Q: What does PBEsol give for MgAgInTe3 [Cm]?
A: The lowest optical phonon at the zone centre (negative if imaginary) is 28.89 cm⁻¹.

Q: What does r2SCAN give for Y2RuRhGa [Imm2, No. 44]?
A: The states at the Fermi level per eV per atom of its element (Y 4d) is 0.45, the states at the Fermi level per eV per atom of its element (Ru 4d) is 0.61, the states at the Fermi level per eV per atom of its element (Rh 4d) is 0.32, the states at the Fermi level per eV per atom of its element (Ga 4s) is 0.038 and the states at the Fermi level per eV per atom of its element (Ga 4p) is 0.39.

Q: What does r2SCAN give for pyrite-type PtO2?
A: The electrons per atom (filled shells, Pt 5d) is 7.6, the band centre from the valence band top (filled shells, Pt 5d) is -4.50 eV, the electrons per atom (filled shells, O 2p) is 4.9 and the band centre from the valence band top (filled shells, O 2p) is -4.77 eV.

Q: What does r2SCAN give for the Se 3d level in rhombohedral Bi2Se3 (reference: 2H-NbSe2, in space group 194)?
A: The binding energy from the valence band top is 53.17 eV, the binding energy shift is 0.07 eV, the initial state part of the shift is 0.03 eV and the screening part of the shift is 0.04 eV.

Task: estimate the r2SCAN+D4 result for AlVTe2O8 [P21/c, No. 14].
Answer: lattice thermal conductivity along a at 300 K by the Boltzmann equation in r2SCAN 2.61 W/(m K), lattice thermal conductivity along b at 300 K by the Boltzmann equation in r2SCAN 3.77 W/(m K), lattice thermal conductivity along c at 300 K by the Boltzmann equation in r2SCAN 3.56 W/(m K), share of the heat-carrying phonons' scattering that is by four-phonon collisions at 300 K by the Boltzmann equation in r2SCAN 7.0 %, free path beyond which half of the heat is carried at 300 K by the Boltzmann equation in r2SCAN 33.8 nm and mean lattice thermal conductivity with one isotope of each element at 300 K by the Boltzmann equation in r2SCAN 3.18 W/(m K)

Task: estimate the r2SCAN+rVV10 result for Pbam PbZrO3(011) on P63/mmc MoTe2(0001).
Answer: work of separation 0.31 J/m², shortest distance across 2.91 Å and interface dipole 0.05 eV

Task: estimate the r2SCAN result for FeRh6Ir [P4/mmm, No. 123].
Answer: electrons per atom (filled shells, Fe 3d) 6.4, band centre from the Fermi level (filled shells, Fe 3d) -3.67 eV, electrons per atom (filled shells, Rh 4d) 8.2, band centre from the Fermi level (filled shells, Rh 4d) -3.11 eV, electrons per atom (filled shells, Ir 5d) 7.8 and band centre from the Fermi level (filled shells, Ir 5d) -3.74 eV

Q: What does r2SCAN give for La5Ir2Ag [I4/mcm, No. 140]?
A: The field gradient Vzz (Ag) is -5.82 ×10²¹ V/m² and the field gradient's asymmetry (Ag) is 0.00.